With r2SCAN+rVV10, we obtain for CaSrTeSe [R3m] an E_hull of 42 meV per atom, a cohesive energy of the solid of 4.49 eV/atom, a ρ of 4.46 g cm⁻³ and a formation energy with SOC of -2.141 eV/atom.
Calculations on CsGe2SbCl8 [P-1] with r2SCAN+rVV10 yield an E_hull of 69 meV per atom, a cohesive energy of the solid of 3.05 eV/atom, a ρ of 3.06 g cm⁻³ and a formation energy with SOC of -1.201 eV/atom.
Calculations on Ga2InTl3I6 [C2/m] with r2SCAN+rVV10 yield an E_hull of 84 meV per atom, a cohesive energy of the solid of 2.55 eV/atom, a ρ of 5.75 g cm⁻³ and a formation energy with SOC of -0.466 eV/atom.
With r2SCAN+rVV10, we obtain for ErNa3Cl6 [P2_1/c] (remark: 4f levels left out) an E_hull of 0.0 meV per atom and a ρ of 3.11 g cm⁻³.
Calculations on Pu2Li3Br8 [P-1] with r2SCAN+rVV10 yield an E_hull of 51 meV per atom, a cohesive energy of the solid of 3.65 eV/atom, a ρ of 5.23 g cm⁻³ and a formation energy with SOC of -1.752 eV/atom.
Calculations on Bi2O(PO4) [C2/c] with r2SCAN meta-GGA yield an E_hull of 74 meV per atom, a cohesive energy of the solid of 4.54 eV/atom, a ρ of 6.56 g cm⁻³ and a formation energy with SOC of -1.672 eV/atom.
Calculations on Bi4Na2O7 [C2/c] with r2SCAN meta-GGA yield an E_hull of 0.0 meV per atom, a cohesive energy of the solid of 3.80 eV/atom, a ρ of 6.60 g cm⁻³ and a formation energy with SOC of -1.288 eV/atom.
With r2SCAN+U, we obtain for Mn3MgCuO8 [Cm] an E_hull of 63 meV per atom and a ρ of 4.51 g cm⁻³.